Formula	Space group	System	Functional	Remark	Result
Ba2SrV2O8	R-3m	-	hybrid DFT (HSE06)	-	energy of formation -2.96 eV per atom
In$_{8}$PdCa$_{2}$	P4/mmm	-	DFT (r2SCAN)	-	width of hyperbolic range 0.00 eV; mean interband ε2 from 800 to 2500 nm 61
PdCoAgO$_{4}$	Imma	evaluated at temperature T = 300 K	r2SCAN+U	-	frequency below which heat is carried in 100 nm grains (50%) 169 cm-1; frequency below which heat is carried in 100 nm grains (90%) 328 cm-1
ordered Sr$_{0.8}$Ba$_{0.2}$O	I4/m	-	MACE-MPA-0 (machine-learned potential)	-	lowest optical phonon at the zone centre (negative if imaginary) 97.26 cm⁻¹
Sn-Zn-Si-In-O glass (cation ratio Sn:Zn:Si:In = 44:30:14:12)	-	-	r2SCAN+rVV10	a learned potential made the glass	harmonic heat capacity (100 K) 0.183 J/(g K); harmonic heat capacity (150 K) 0.268 J/(g K); harmonic heat capacity (200 K) 0.335 J/(g K); harmonic heat capacity (250 K) 0.385 J/(g K); harmonic heat capacity (300 K) 0.423 J/(g K); harmonic heat capacity (400 K) 0.473 J/(g K)
MnBaTeO$_{6}$	P$\bar{3}$1c	-	hybrid DFT (HSE06)	-	calculated least direct gap 4.31 eV; calculated band gap with spin-orbit coupling 4.28 eV
ordered Sr$_{0.5}$Ca$_{0.5}$NiP	P$\bar{3}$m1	-	DFT (r2SCAN)	-	energy of formation -0.99 eV per atom
Al$_{3}$CuNiPt	P3m1	uniaxial strain ∥ [1$\bar{1}$00]: +1.2%	DFT (PBEsol)	-	volume 13.0 Å³ per atom